Calculated properties

HgPt [P4/mmm] by DFT-r2SCAN => second-order elastic constant C11 230 GPa, second-order elastic constant C12 117 GPa, second-order elastic constant C13 143 GPa, second-order elastic constant C33 207 GPa, second-order elastic constant C44 37.9 GPa, second-order elastic constant C66 25.0 GPa
ZrOsSi [Pnma] by DFT-r2SCAN => second-order elastic constant C44 140 GPa, second-order elastic constant C55 130 GPa, second-order elastic constant C66 111 GPa
LuNiAl4 [Cmcm] by DFT-r2SCAN => second-order elastic constant C44 60.1 GPa, second-order elastic constant C55 90.9 GPa, second-order elastic constant C66 74.6 GPa
C8H11N3O4 [P21] by r²SCAN+rVV10 => second-order elastic constant C11 25.6 GPa, second-order elastic constant C12 28.1 GPa, second-order elastic constant C13 13.0 GPa, second-order elastic constant C22 39.9 GPa, second-order elastic constant C23 14.7 GPa, second-order elastic constant C33 44.0 GPa
Sc5Ag4Zn [P4/mmm] by DFT-r2SCAN => second-order elastic constant C11 118 GPa, second-order elastic constant C12 72.1 GPa, second-order elastic constant C13 73.1 GPa, second-order elastic constant C33 117 GPa, second-order elastic constant C44 52.9 GPa, second-order elastic constant C66 52.3 GPa
CuC3N3H4Br [P-1] by r²SCAN+rVV10 => second-order elastic constant C11 51.7 GPa, second-order elastic constant C12 12.9 GPa, second-order elastic constant C13 42.8 GPa, second-order elastic constant C22 33.0 GPa, second-order elastic constant C23 17.8 GPa, second-order elastic constant C33 43.5 GPa
AuY6Te3Se2 [C2/m] by r²SCAN+rVV10 => second-order elastic constant C46 19.8 GPa
Rh3Sn4 [C2/m] by DFT-r2SCAN => second-order elastic constant C11 171 GPa, second-order elastic constant C12 102 GPa, second-order elastic constant C13 95.5 GPa, second-order elastic constant C22 173 GPa, second-order elastic constant C23 95.7 GPa, second-order elastic constant C33 200 GPa
CaAl4Si2O12H2 [Cc] by DFT-r2SCAN => second-order elastic constant C11 230 GPa, second-order elastic constant C12 86.5 GPa, second-order elastic constant C13 56.6 GPa, second-order elastic constant C22 224 GPa, second-order elastic constant C23 51.8 GPa, second-order elastic constant C33 176 GPa
WSr2O5 [Pnma] by DFT-r2SCAN => second-order elastic constant C11 148 GPa, second-order elastic constant C12 53.9 GPa, second-order elastic constant C13 66.0 GPa, second-order elastic constant C22 207 GPa, second-order elastic constant C23 74.6 GPa, second-order elastic constant C33 199 GPa
MnNb3B7 [Cmcm] by DFT-r2SCAN => second-order elastic constant C44 205 GPa, second-order elastic constant C55 222 GPa, second-order elastic constant C66 215 GPa
Hf2Na6O7 [P-1] by DFT-r2SCAN => second-order elastic constant C11 184 GPa, second-order elastic constant C12 52.9 GPa, second-order elastic constant C13 34.4 GPa, second-order elastic constant C22 193 GPa, second-order elastic constant C23 37.0 GPa, second-order elastic constant C33 153 GPa
InIr2Mg8 [C2/m] by DFT-r2SCAN => second-order elastic constant C11 114 GPa, second-order elastic constant C12 28.6 GPa, second-order elastic constant C13 27.7 GPa, second-order elastic constant C22 88.4 GPa, second-order elastic constant C23 15.9 GPa, second-order elastic constant C33 86.5 GPa
C2HAg2ClN2S2 [P21/c] by r²SCAN+rVV10 => second-order elastic constant C11 26.3 GPa, second-order elastic constant C12 21.5 GPa, second-order elastic constant C13 16.7 GPa, second-order elastic constant C22 34.4 GPa, second-order elastic constant C23 25.5 GPa, second-order elastic constant C33 88.2 GPa
olivine-type Al2MgS4 by DFT-r2SCAN => second-order elastic constant C44 35.8 GPa, second-order elastic constant C55 31.5 GPa, second-order elastic constant C66 34.1 GPa
IrSnSe [P21/c] by DFT-r2SCAN => second-order elastic constant C44 74.6 GPa, second-order elastic constant C55 70.0 GPa, second-order elastic constant C66 94.9 GPa, second-order elastic constant C15 20.9 GPa, second-order elastic constant C25 -17.9 GPa, second-order elastic constant C35 -5.0 GPa
Ga2Co3Er [P6/mmm] by DFT-r2SCAN => second-order elastic constant C11 222 GPa, second-order elastic constant C12 106 GPa, second-order elastic constant C13 85.0 GPa, second-order elastic constant C33 233 GPa, second-order elastic constant C44 60.5 GPa
CsSbS2 [P21/c] by r²SCAN+rVV10 => second-order elastic constant C44 13.6 GPa, second-order elastic constant C55 8.1 GPa, second-order elastic constant C66 10.6 GPa, second-order elastic constant C15 -6.0 GPa, second-order elastic constant C25 -0.8 GPa, second-order elastic constant C35 4.3 GPa
Ni3Hf3As4 [I-43d] by DFT-r2SCAN => second-order elastic constant C11 272 GPa, second-order elastic constant C12 98.2 GPa, second-order elastic constant C44 68.3 GPa
Al3Pd2Sr2 [C2/m] by DFT-r2SCAN => second-order elastic constant C11 92.7 GPa, second-order elastic constant C12 39.1 GPa, second-order elastic constant C13 29.0 GPa, second-order elastic constant C22 121 GPa, second-order elastic constant C23 56.8 GPa, second-order elastic constant C33 127 GPa
CoCa2SrF8 [P2/m] by r²SCAN+U => second-order elastic constant C46 1.9 GPa
Ir3NiHf2Si4 [P-4m2] by DFT-r2SCAN => second-order elastic constant C11 257 GPa, second-order elastic constant C12 179 GPa, second-order elastic constant C13 188 GPa, second-order elastic constant C33 328 GPa, second-order elastic constant C44 62.7 GPa, second-order elastic constant C66 110 GPa
Al7Ga4La3 [C2/m] by DFT-r2SCAN => second-order elastic constant C44 66.1 GPa, second-order elastic constant C55 41.5 GPa, second-order elastic constant C66 62.0 GPa, second-order elastic constant C15 -7.6 GPa, second-order elastic constant C25 -0.3 GPa, second-order elastic constant C35 8.5 GPa
AgPtAsS2 [Cmc21] by DFT-r2SCAN => second-order elastic constant C44 1.3 GPa, second-order elastic constant C55 37.3 GPa, second-order elastic constant C66 28.1 GPa
Ag2ZnIn2S5 [Cm] by DFT-r2SCAN => second-order elastic constant C44 24.0 GPa, second-order elastic constant C55 21.9 GPa, second-order elastic constant C66 10.6 GPa, second-order elastic constant C15 -1.7 GPa, second-order elastic constant C25 -3.3 GPa, second-order elastic constant C35 6.9 GPa
SrAlSi [P-6m2] by DFT-r2SCAN => second-order elastic constant C11 141 GPa, second-order elastic constant C12 45.6 GPa, second-order elastic constant C13 22.4 GPa, second-order elastic constant C33 73.6 GPa, second-order elastic constant C44 40.0 GPa
CrP3O9 [P21/c] by r²SCAN+U => second-order elastic constant C46 0.9 GPa
SrMgVP2O8 [P-1] by r²SCAN+U => second-order elastic constant C44 57.0 GPa, second-order elastic constant C55 45.3 GPa, second-order elastic constant C66 49.0 GPa, second-order elastic constant C14 15.4 GPa, second-order elastic constant C15 13.1 GPa, second-order elastic constant C16 4.3 GPa
monazite-type CrLaO4 by r²SCAN+U => second-order elastic constant C44 39.4 GPa, second-order elastic constant C55 29.8 GPa, second-order elastic constant C66 35.7 GPa, second-order elastic constant C15 4.5 GPa, second-order elastic constant C25 -7.0 GPa, second-order elastic constant C35 -0.2 GPa
Ga6AuCa [P4/mmm] by DFT-r2SCAN => second-order elastic constant C11 72.0 GPa, second-order elastic constant C12 60.5 GPa, second-order elastic constant C13 65.9 GPa, second-order elastic constant C33 104 GPa, second-order elastic constant C44 18.5 GPa, second-order elastic constant C66 13.9 GPa
Zn6VMg [P4/mmm] by DFT-r2SCAN => second-order elastic constant C11 117 GPa, second-order elastic constant C12 85.1 GPa, second-order elastic constant C13 57.7 GPa, second-order elastic constant C33 141 GPa, second-order elastic constant C44 58.2 GPa, second-order elastic constant C66 74.9 GPa
GaLu [Cmcm] by DFT-r2SCAN => second-order elastic constant C44 53.6 GPa, second-order elastic constant C55 82.2 GPa, second-order elastic constant C66 49.0 GPa